r2SCAN meta-GGA predicts that Ca2PdZn2 (space group C2/c) has a Pd 4d PDOS per atom integrated over occupied states of 9.6, a centre of gravity of the occupied Pd 4d states with respect to the Fermi energy of -3.02 eV, a Zn 3d PDOS per atom integrated over occupied states of 10 and a centre of gravity of the occupied Zn 3d states with respect to the Fermi energy of -7.42 eV.
DFT-LDA predicts that Ga substituting for Ge (Ga_Ge) (site 1 of 2) in Ag4HgGe2S7 (space group Cc) (1 in 4) has an energy of substitution of -0.25 eV.
r2SCAN+rVV10 predicts that Na2LiScBr6 (space group R3) has a minimum Sc–Br interatomic distance of 2.64 Å, a minimum Li–Br interatomic distance of 2.66 Å and a minimum Na–Br interatomic distance of 2.87 Å.
r2SCAN meta-GGA predicts that Hf2V5Ni3 (space group Pmma) has a formation energy from the elements of -0.21 eV/atom.
r2SCAN meta-GGA gives Hf5AgSn3 (space group P63/mcm) a shear modulus G of 60.6 GPa, a modulus of elasticity in tension of 156 GPa, a Poisson's ratio of 0.29, a theoretical density of 11.9 g/cc, a bulk modulus (K) of 124 GPa and a universal anisotropy index A^U of 0.25.
r2SCAN meta-GGA gives Ba2PtZn6Al (space group R-3m) an interband ε_2 at 0.5 eV of 86, an interband ε_2 at 0.75 eV of 52, an interband ε_2 at 1 eV of 29, an interband ε_2 at 1.25 eV of 27, an interband ε_2 at 1.5 eV of 29 and an interband ε_2 at 2 eV of 20.
DFT (PBEsol) predicts that CaPbHf2O6 (space group Imm2) has a softest optical mode frequency at q = 0 (negative if unstable) of -46.67 cm^-1, an ε_∞ (isotropic average) of 5.435 and a long-wavelength index of refraction (isotropic average) of 2.331.
r2SCAN+rVV10 predicts that Cs2AgI (space group Cmcm) has an average Bader charge of Cs of 0.74 e, an average Bader charge of Ag of -0.67 e and an average Bader charge of I of -0.81 e.
r2SCAN+U predicts that Bi2CuF11 (space group P-1) has a formation energy relative to the convex hull of 66 meV/atom, a theoretical density of 5.73 g/cc and an E_form (SOC) of -1.910 eV/atom.
BLYP predicts that YInPt2O7 (space group Imma) (remark: doubtful: it includes the strain energy of another functional's geometry) has a formation energy from the elements of -1.71 eV/atom.
HSE06, as a correction to r2SCAN+rVV10 gives the (110) surface plane of Cu3NbSe2S2 (space group Cmm2) a HSE06 depth of the valence band maximum below the vacuum level of 5.11 eV and a surface hybrid-functional (HSE06) electron affinity at the most stable facet of 2.81 eV.
r2SCAN+rVV10 gives Al(110) [Fm-3m] on a Ba3As14(010) [P21/c] substrate (remark: this method failed a lab check: work of separation) a W_sep of 0.797 J m⁻².
r2SCAN meta-GGA predicts that SrPd2Zn2 (space group I4/mmm) has an unscreened Drude ħω_p of 4.31 eV, a minimum unscreened plasma energy over polarizations of 3.51 eV, an energy of the lowest-lying plasmon of 10.43 eV, a plasmonic figure of merit −ε′/ε″ at 633 nm of 1.0, a solar-weighted absorptance of an optically thick sample of 32 % and a VLT (10 nm film) of 38 %.
r2SCAN meta-GGA predicts that the (112) surface plane of Ag2HgGeS4 (space group I-42m) (3 S termination above Ag2HgGe, from the bulk band edges) has a CBM depth below vacuum of 5.47 eV.
r2SCAN + spin-orbit coupling gives electrons in the conduction band of ordered Mg0.5Hg0.5O (space group R-3m) a (PF/τ)_max (300 K) of 21 ×10¹⁰ W/(m K² s), a (PF/τ)_max (600 K) of 50 ×10¹⁰ W/(m K² s) and a (PF/τ)_max (900 K) of 82 ×10¹⁰ W/(m K² s).
r2SCAN + spin-orbit coupling gives free holes in WO2(TeO3) (space group Cc) a Seebeck coefficient (1e+18 cm⁻³ doping, 900 K) of 767 μV/K, a Seebeck coefficient (1e+19 cm⁻³ doping, 900 K) of 569 μV/K, a Seebeck coefficient (1e+20 cm⁻³ doping, 900 K) of 372 μV/K and a Seebeck coefficient (1e+21 cm⁻³ doping, 900 K) of 186 μV/K.
r2SCAN+rVV10 gives Ag2MgGaTe4 (space group I-4) an unscreened Drude ħω_p of 2.37 eV, an energy of the lowest-lying plasmon of 13.74 eV, a solar-weighted absorptance of an optically thick sample of 74 %, a VLT (10 nm film) of 71 %, a hyperbolic window width of 0.00 eV and a ⟨ε_2^inter⟩ (800–2500 nm) of 5.1.
Experiment gives WO3 (P21/c) a density of 7.16 g/cm³ and a cohesive energy of 2439.8 kJ/mol (standard enthalpy of atomisation at 298 K). r2SCAN meta-GGA gives WO3 (tungstia) (space group Imm2) a theoretical density of 7.07 g/cc and an E_coh of 6.43 eV/atom.
r2SCAN meta-GGA predicts that amorphous Al0.6Sm0.4O1.5/GaN (remark: a learned potential made the glass) has a density of the insulating layer of 4.942 g/cc and an ε_∞ of the gate dielectric of 3.218.
r2SCAN meta-GGA gives HfTa2Sn3 (space group Cmmm) a total magnetic moment per atom of 0.00 μB/atom.
r2SCAN meta-GGA gives the (100) surface plane of ordered Ga0.2Al0.8P (space group Imm2) (GaAl4P5 termination above GaAl4P5) an outward shift δz of outer Ga atoms with respect to mid-slab of -0.45 Å, an outward shift δz of outer P atoms with respect to mid-slab of 0.17 Å and an outward shift δz of outer Al atoms with respect to mid-slab of -0.43 Å.
r2SCAN+rVV10 predicts that AcNpN2I (space group P21/m) has a minimum Np–N interatomic distance of 2.12 Å, a minimum Ac–N interatomic distance of 2.46 Å and a minimum Np–I interatomic distance of 3.51 Å.
r2SCAN meta-GGA gives BaNiIn3 (space group I4mm) a stiffness coefficient c11 of 91.6 GPa, a stiffness coefficient c12 of 20.3 GPa, a stiffness coefficient c13 of 45.7 GPa, a stiffness coefficient c33 of 79.2 GPa, a stiffness coefficient c44 of 28.7 GPa and a stiffness coefficient c66 of 24.3 GPa.
r2SCAN+rVV10 gives ordered WSe0.5S1.5 (space group P-6m2) a W 5d PDOS per atom integrated over occupied states of 4.9, a centroid of the occupied W 5d PDOS (E_VBM = 0) of -3.78 eV, a Se 4p PDOS per atom integrated over occupied states of 4.2, a centroid of the occupied Se 4p PDOS (E_VBM = 0) of -3.58 eV, a S 3p PDOS per atom integrated over occupied states of 4.3 and a centroid of the occupied S 3p PDOS (E_VBM = 0) of -4.30 eV.
HSE06 hybrid DFT predicts that AgScS2 (space group Pnma) (carriers: holes) has a m_h* in the lightest direction (HSE06) of 0.55 mₑ, a HSE06 hole effective mass along the heaviest direction of 1.43 mₑ, an assured DOS mass m_d* for holes from HSE06 of 0.81 mₑ, a p-type Fermi surface complexity factor calculated with the HSE06 hybrid functional of 1.0, an assured hole Fermi surface complexity factor (HSE06) of 1.0 and a smallest HSE06-calculated vertical energy distance from the hole band to the next band near the VB edge of 0.15 eV.
r2SCAN meta-GGA gives TiCoRhGe (space group F-43m) a bulk modulus B_0 of 200 GPa.
r2SCAN meta-GGA predicts that Sn2Zn2SeTe3 (space group P3m1) has a hole eff. mass (directional harmonic avg.) of 0.343 mₑ.
r2SCAN meta-GGA predicts that ordered Sn0.875Ge0.125O2 (space group Immm) (at 300 K) has a lattice thermal conductivity κ_L in the a direction of 25 W/m-K, a κ_L along b of 25 W/m-K and a lattice thermal conductivity along [001] of 29 W/m-K.
HSE06 hybrid DFT predicts that TlPbZrTaO6 (space group R3m) has a theoretical minimum direct band gap of 3.19 eV, a theoretical density of 9.28 g/cc and an energy relative to competing phases of 66 meV/atom.
r2SCAN meta-GGA gives rocksalt gallium monophosphide (space group Fm-3m) an electronic density of states near the Fermi level (within about 0.2 eV) of 0.514 states/eV per atom and an average v_F of 8.128 10⁵ m/s.
r2SCAN meta-GGA gives KPuO2(CO3) (space group P63/mmc) (at 300 K) a frequency below which phonons contribute 50% of κ_L of 59 cm^-1.
In experiments on FeAl (Pm-3m), the bulk modulus is 138 GPa (298 K, isothermal). r2SCAN meta-GGA gives FeAl (iron monoaluminide) (space group Imma) a bulk modulus B_0 of 138 GPa.